Computed values

When H4CuO2Cl2 (C2/m) is calculated with revTPSS (remark: not the ground state), the net magnetic moment is 1.00 μB/formula unit. We ran r²SCAN on Ti<sub>2</sub>Ni (I4/mcm) and found that its magnetic moment per formula unit is 0.1 μB. We ran r²SCAN+rVV10 on CsCuHgS<sub>2</sub> (Cmme) and found that its magnetic moment is 0.00 μB per formula unit. We ran OFR2 on La2ZnIrO6 (P21/c) and found that its magnetic moment is 0.96 μB per formula unit. When L10 MnAl is calculated with LDA (remark: other calculations of this phase find no net moment), the magnetic moment per formula unit is 2.51 μB. When RhPdSb2 (P21/m) is calculated with BEEF-vdW, the total spin moment is 0.00 μB per formula unit. We ran HSE12s on YCo<sub>2</sub>P<sub>2</sub> (I4/mmm) (remark: other calculations of this phase find no net moment) and found that its net moment per formula unit is 2.29 μB. When Li<sub>2</sub>CoH<sub>4</sub> (I4/mmm) is calculated with r²SCAN, the total magnetic moment is 0.00 μB per formula unit. We ran r²SCAN+rVV10 on MgHg7Te8 (R3m) and found that its net moment is 0.00 μB/formula unit. We ran r²SCAN on LiGaO<sub>2</sub> (P2<sub>1</sub>2<sub>1</sub>2<sub>1</sub>) and found that its magnetic moment per formula unit is 0.00 μB. We ran r²SCANh on CuGaVO<sub>5</sub> (Pnma) and found that its net moment is 0.00 μB/formula unit. We ran r²SCAN+rVV10 on ThPSe (I4/mmm) and found that its net moment per formula unit is 0.00 μB. When Mn<sub>7</sub>Pd<sub>9</sub> (I4/mmm) is calculated with LDA, the magnetic moment is 4.04 μB/formula unit. When Cd<sub>3</sub>Sn (Pm-3m) is calculated with r²SCAN, the magnetic moment per formula unit is 0.00 μB. We ran r²SCAN on V<sub>2</sub>CrPd<sub>9</sub> (P4/mmm) and found that its total magnetic moment is 0.00 μB per formula unit. We ran r²SCAN on AgAlTi<sub>2</sub>O<sub>6</sub> (C2/m) and found that its total magnetic moment per formula unit is 0.00 μB. We ran PBEsol on HfGeTe (P4/nmm) and found that its magnetic moment is 0.00 μB/formula unit. We ran r²SCAN+rVV10 on AuZn<sub>2</sub>Bi (P-3m1) and found that its net magnetic moment is 0.00 μB per formula unit. When CoPt<sub>2</sub>Pd<sub>2</sub> (I4/mmm) is calculated with PBEsol, the magnetic moment per formula unit is 3.02 μB. When HfMnRh<sub>2</sub> (P4/mmm) is calculated with r²SCAN, the net moment per formula unit is 4.8 μB. We ran r²SCAN on V4Al2CN (P-3m1) and found that its net magnetic moment is 0.00 μB/formula unit. We ran HISS on ZrCrAs (Pnma) and found that its total magnetic moment is 0.00 μB/formula unit. We ran r²SCAN on ReNiIr (Ama2) and found that its magnetic moment per formula unit is 0.00 μB. We ran HSE06 on rock-salt CaPo and found that its total spin moment is 0.00 μB per formula unit.